Calculated properties

Formula; Symmetry; System; Method; Remark; Result
ZrCuZn intermetallic; P-62m; -; DFT-r2SCAN; -; "principal EFG component Vzz at the Zr site 5.31 ×10²¹ V/m²; quadrupole asymmetry parameter for zirconium 0.43; magnitude of CQ(Zr) 22.6 MHz; maximum zirconium nuclear quadrupole resonance (NQR) frequency 6.56 MHz; principal EFG component Vzz at the Zn site -2.42 ×10²¹ V/m²; quadrupole asymmetry parameter for zinc 0.01"
CaMg2S3; Immm; -; DFT-r2SCAN; -; "lowest zone-center optical phonon frequency (negative if imaginary) 132.3 cm^-1; isotropic average of the lattice thermal conductivity tensor at 300 K 4.752 W m-1 K-1; isotropic average of the lattice thermal conductivity tensor at 300 K in the absence of isotopic disorder 4.824 W m-1 K-1"
aluminum nitride (AlN); -; Ga_{Al}–Li_{Al} center; DFT-HSE06; another spin is within 0.1 eV; total spin moment for q = +1 3 μ_B
Cu6TaO8; I422; -; DFT-r2SCAN; -; magnetic moment 0.0 μB/atom
sodium palladium chloride (Na6PdCl8); Fm-3m; -; DFT-r2SCAN; -; enthalpy of formation -1.8 eV/atom
CuPtO2; Pmna; -; r2SCAN+U with the gap of HSE06, with independent particles; -; "k (film, λ = 365 nm) 1.21; Re(ñ) of the film at 365 nm 2.73"
FeCoSi2; P21; -; PBEsol+DMFT at 600 K with a fixed double counting; -; "magnetic-ion character at the poorer band edge in DMFT, set to 0 if gapless or if a wide band determines the gap 0.00 %; mean persistent Fe moment (DMFT) 0.42 μ_B"
K3SbS3; P213; -; r2SCAN+rVV10; -; calculated energy band gap 3.0 eV
tetragonal tungsten bronze Nb5Sr3O15; -; -; PBEsol+DMFT at 600 K; -; magnetic-ion character at the poorer band edge in DMFT, set to 0 if gapless or if a wide band determines the gap 0.00 %
AgCo(SeO4)2; C2/m; -; r2SCAN+U; -; "closest Se–O contact distance 1.63 angstrom; closest Co–O contact distance 2.00 angstrom; closest Ag–O contact distance 2.12 angstrom"
strontium lanthanum protactinium sulfide (Sr2LaPaS6); R3; -; r2SCAN+rVV10; -; "electron occupation of the 5d subshell per lanthanum atom 1.8; electron occupation of the 4f subshell per lanthanum atom 0.2; band center ε_4f − E_VBM of occupied La states -0.77 eV; electron occupation of the 6d subshell per protactinium atom 2.8; electron occupation of the 5f subshell per protactinium atom 1.7; band center ε_5f − E_VBM of occupied Pa states -0.79 eV"
cesium nickel iodide (CsNiI3); P63/mmc; at 300 K; r2SCAN+U+rVV10; -; "cubic-to-harmonic force ratio in percent at classical thermal displacements 28; 100 × τ_4ph⁻¹/τ_total⁻¹ for heat-carrying modes 22; 100 × κC/(κP + κC) 13"
ordered Mg0.25Cd0.75O; P-43m; O_{i}; r2SCAN with HSE06 band edges; -; "donor level (+1/0) above Ev 0.92 eV; donor level (+1/0) below Ec 0.91 eV"
lanthanum iridium selenide (La5IrSe4); I4/mmm; -; r2SCAN+rVV10; -; "electron occupation of the 4p subshell per selenium atom 4.5; normalized first moment of the occupied Se 4p projected density of states about EF -4.29 eV"
cobalt oxide (CoO2); Pnma; -; r2SCAN+U; -; enthalpy of formation -0.8 eV/atom
thallium barium manganese bromide (TlBaMnBr5); C2/c; -; r2SCAN+U+rVV10; -; "band center ε_3d − E_VBM of occupied Mn states -2.81 eV; electron occupation of the 4p subshell per bromine atom 5.6; band center ε_4p − E_VBM of occupied Br states -1.28 eV"